Calculated properties

Compound & Symmetry & Case & Method & Result & experiment \\
\hline
trigonal La$_{3}$Te$_{2}$S & P$\bar{3}$m1, trigonal & - & r²SCAN+rVV10 & energy above hull (E$_{hull}$) 22 meV atom⁻¹; atomization energy per atom 5.49 eV per atom; total density of states (TDOS) at E$_{F}$ 0.66 per eV per atom; γ$_{band}$ 9.30 mJ/(mol K²); theoretical density 6.34 g/cc; heat of formation with spin-orbit effects included -2.024 eV per atom & - \\
La2NiP2 & I4/mmm & - & PBEsol+DMFT & Sommerfeld coefficient γ 1.705 mJ/(mol K²) & - \\
Ba3Fe2RhO9 & P63mc & - & r²SCAN+U & C$_{v}$(50 K) 61 J/(mol K); C$_{v}$(100 K) 150 J/(mol K); C$_{v}$(200 K) 260 J/(mol K); C$_{v}$(298 K) 309 J/(mol K); C$_{v}$(600 K) 356 J/(mol K); C$_{v}$(1000 K) 368 J/(mol K) & - \\
monoclinic Li$_{4}$MoO$_{5}$ & Cc, monoclinic & - & r²SCAN+U, harmonic & first phononic bandgap edge ratio f$_{upper}$/f$_{lower}$ from r2SCAN+U (1 when there is no gap) 1.05; zero-point energy (r2SCAN+U) 73.4 meV atom⁻¹; r2SCAN+U vibrational entropy S$_{vib}$ at 298 K 157 J/(mol K); harmonic volumetric heat capacity at 298 K (r2SCAN+U) 3.47 MJ/(m³·K) & - \\
orthorhombic Ga$_{3}$AlP$_{2}$As$_{2}$ & Cmm2, orthorhombic & - & PBEsol & frequency of the lowest Γ-point optical mode (negative values denote imaginary frequencies) 77.58 cm-1; average linear CTE at 300 K 4.583 ppm/K; average Grüneisen parameter at 300 K 0.617; heat capacity at constant pressure (300 K) 178.64 J/(mol K); S(298.15 K) 228.32 J/(mol K) & - \\
Pd4Cu3 & R3 & - & PBEsol+DMFT & Sommerfeld coefficient γ 6.727 mJ/(mol K²) & - \\
Mg2Y & I4/mmm & - & r²SCAN & frequency of the lowest Γ-point optical mode (negative values denote imaginary frequencies) 160.9 cm-1; average linear CTE at 300 K 15.35 ppm/K; average Grüneisen parameter at 300 K 1.230; heat capacity at constant pressure (300 K) 73.86 J/(mol K); S(298.15 K) 105.54 J/(mol K) & - \\
cubic K$_{2}$LiZnF$_{6}$ & Fm$\bar{3}$m, cubic & - & r²SCAN & energy above hull (E$_{hull}$) 0.0 meV atom⁻¹; atomization energy per atom 3.69 eV per atom; total density of states (TDOS) at E$_{F}$ 0.43 per eV per atom; γ$_{band}$ 10.2 mJ/(mol K²); theoretical density 3.50 g/cc & - \\
Lu6MnAs2 & P-62m & - & PBEsol+DMFT & Sommerfeld coefficient γ 20.520 mJ/(mol K²) & - \\
rhombohedral ErHCl & R$\bar{3}$m, rhombohedral & - & r²SCAN+rVV10 & energy above hull (E$_{hull}$) 0.0 meV atom⁻¹; total density of states (TDOS) at E$_{F}$ 0.15 per eV per atom; γ$_{band}$ 1.05 mJ/(mol K²); theoretical density 6.43 g/cc & - \\
rhombohedral Y$_{3}$ZrS$_{6}$ & R$\bar{3}$, rhombohedral & - & r²SCAN & energy above hull (E$_{hull}$) 91 meV atom⁻¹; atomization energy per atom 5.76 eV per atom; total density of states (TDOS) at E$_{F}$ 0.09 per eV per atom; γ$_{band}$ 2.2 mJ/(mol K²); theoretical density 3.69 g/cc & - \\
Sr2RhCuAl4 & Amm2 & - & r²SCAN & energy above hull (E$_{hull}$) 7 meV atom⁻¹; atomization energy per atom 3.92 eV per atom; total density of states (TDOS) at E$_{F}$ 0.42 per eV per atom; γ$_{band}$ 8.00 mJ/(mol K²); theoretical density 4.29 g/cc & - \\
CuMn2CrO6 & P1 & - & r²SCAN+U & C$_{v}$(50 K) 14 J/(mol K); C$_{v}$(100 K) 58 J/(mol K); C$_{v}$(200 K) 141 J/(mol K); C$_{v}$(298 K) 187 J/(mol K); C$_{v}$(600 K) 231 J/(mol K); C$_{v}$(1000 K) 242 J/(mol K) & - \\
cubic Pd$_{2}$CuAl & Fm$\bar{3}$m, cubic & - & PBEsol+DMFT & Sommerfeld coefficient γ 3.324 mJ/(mol K²) & - \\
beta-BeO & - & - & PET-OMAD-S (machine-learned potential) & S(298.15 K) 15.168 J/(mol K) & BeO (P63mc): standard entropy = 14.11 J/(mol K) (298 K) \\
hexagonal BaCuSi & P6$_{3}$/mmc, hexagonal & - & a learned potential, harmonic, at constant volume, on a structure that the potential relaxed and DFT didn't & MLIP harmonic C$_{V}$(298 K) 71.4 J/(mol K) & - \\
Sc3Ni3Ga & Cmcm & - & r²SCAN & energy above hull (E$_{hull}$) 34 meV atom⁻¹; atomization energy per atom 4.66 eV per atom; total density of states (TDOS) at E$_{F}$ 0.64 per eV per atom; γ$_{band}$ 10.50 mJ/(mol K²); theoretical density 5.64 g/cc & - \\
rhombohedral VMoMnFeAl & R3m, rhombohedral & - & r²SCAN & energy above hull (E$_{hull}$) 110 meV atom⁻¹; atomization energy per atom 4.52 eV per atom; total density of states (TDOS) at E$_{F}$ 0.27 per eV per atom; γ$_{band}$ 3.20 mJ/(mol K²); theoretical density 6.90 g/cc & - \\
orthorhombic Pd$_{3}$S & Cmcm, orthorhombic & - & r²SCAN & equilibrium volume at 300 K 15.95 Å3/atom; density ρ at T = 300 K 9.14 g/cc; bulk modulus K$_{0}$ in the static approximation 105 GPa; K(T = 0 K) 103 GPa; K(T = 300 K) 99 GPa; C$_{p}$(300 K) 95.6 J/(mol K) & Pd3S (orthorhombic high-temperature phase, Ama2): density = 9.57 g/cm³ (quenched, X-ray) \\
monoclinic Pb$_{2}$Ti$_{3}$O$_{8}$ & C2/m, monoclinic & - & r²SCAN+rVV10 & C$_{v}$(50 K) 56 J/(mol K); C$_{v}$(100 K) 113 J/(mol K); C$_{v}$(200 K) 204 J/(mol K); C$_{v}$(298 K) 255 J/(mol K); C$_{v}$(600 K) 303 J/(mol K); C$_{v}$(1000 K) 316 J/(mol K) & - \\
monoclinic K$_{2}$UNp$_{2}$Te$_{6}$ & C2/m, monoclinic & - & r²SCAN+rVV10 & atomization energy per atom 4.26 eV per atom; total density of states (TDOS) at E$_{F}$ 0.09 per eV per atom; γ$_{band}$ 2.4 mJ/(mol K²); theoretical density 6.02 g/cc; heat of formation with spin-orbit effects included -1.254 eV per atom & - \\
tetragonal ZrAlNi$_{6}$ & P4/mmm, tetragonal & same cell size and shape as ZrCoNi$_{6}$ & PBEsol+DMFT & Sommerfeld coefficient γ 18.120 mJ/(mol K²) & - \\
orthorhombic BaFePtP$_{2}$ & F222, orthorhombic & - & PBEsol+DMFT & Sommerfeld coefficient γ 28.360 mJ/(mol K²) & - \\
rhombohedral Ge$_{3}$C & R3m, rhombohedral & - & PET-OMAD-S (machine-learned potential) & frequency of the lowest Γ-point optical mode (negative values denote imaginary frequencies) 80.52 cm-1; average linear CTE at 300 K 6.934 ppm/K; in-plane (⊥ c) coefficient of linear thermal expansion at 300 K 11.92 ppm/K; α$_{c}$ at 300 K -3.036 ppm/K; average Grüneisen parameter at 300 K 0.946; heat capacity at constant pressure (300 K) 84.48 J/(mol K) & - \\